double perovskite Bi2MnNiO6 (P21/c, No. 14), neutral missing nickel atom, calculated in a cell of 40 atoms
functional: PBEsol+DMFT
largest lasting magnetic moment of any d shell in the paramagnetic regime: 2.776 μB
largest instantaneous d-shell magnetic moment: 3.028 μB

orthorhombic FeAs2O (Pmc21, No. 26), [100] axis strained by -3.6%, remaining dimensions unchanged
functional: PBEsol+DMFT
largest lasting magnetic moment of any d shell in the paramagnetic regime: 3.744 μB
largest instantaneous d-shell magnetic moment: 3.789 μB

rhombohedral Ti4CrCN4 (R3m, No. 160)
functional: PBEsol+DMFT
largest lasting magnetic moment of any d shell in the paramagnetic regime: 2.450 μB
largest instantaneous d-shell magnetic moment: 2.782 μB

LuCoGaO4 (Cm), at 6 GPa
functional: PBEsol+DMFT
largest lasting magnetic moment of any d shell in the paramagnetic regime: 2.856 μB
largest instantaneous d-shell magnetic moment: 2.882 μB

NiRhPdGa (F-43m), +1% biaxial strain in the (001) plane
functional: PBEsol+DMFT
largest lasting magnetic moment of any d shell in the paramagnetic regime: 0.725 μB
largest instantaneous d-shell magnetic moment: 1.166 μB

cubic WRu3 (Pm-3m, No. 221)
functional: PBEsol+DMFT
largest lasting magnetic moment of any d shell in the paramagnetic regime: 0.124 μB
largest instantaneous d-shell magnetic moment: 1.556 μB
m*/m_band: 1.171

orthorhombic Ni2Te (Cmcm, No. 63)
functional: PBEsol+DMFT
largest lasting magnetic moment of any d shell in the paramagnetic regime: 0.202 μB
largest instantaneous d-shell magnetic moment: 1.024 μB
m*/m_band: 1.701

Ca4Ru (Pm-3m)
functional: PBEsol+DMFT
largest lasting magnetic moment of any d shell in the paramagnetic regime: 0.109 μB
largest instantaneous d-shell magnetic moment: 1.156 μB
m*/m_band: 1.051

Heusler Co2FeSi, zinc incorporated on the silicon sublattice, 1 of 8 replaced
functional: PBEsol+DMFT
largest lasting magnetic moment of any d shell in the paramagnetic regime: 2.521 μB
largest instantaneous d-shell magnetic moment: 2.730 μB

tetragonal Fe4Pd3Ni (I4/mmm, No. 139), +1.6% equibiaxial strain in (001)
functional: PBEsol+DMFT
largest lasting magnetic moment of any d shell in the paramagnetic regime: 2.639 μB
largest instantaneous d-shell magnetic moment: 2.828 μB

RuCoNi2 (Imm2)
functional: PBEsol+DMFT
largest lasting magnetic moment of any d shell in the paramagnetic regime: 0.783 μB
largest instantaneous d-shell magnetic moment: 1.625 μB
m*/m_band: 1.980

AuSnCo6In4 (P3m1)
functional: PBEsol+DMFT
largest lasting magnetic moment of any d shell in the paramagnetic regime: 1.785 μB
largest instantaneous d-shell magnetic moment: 1.946 μB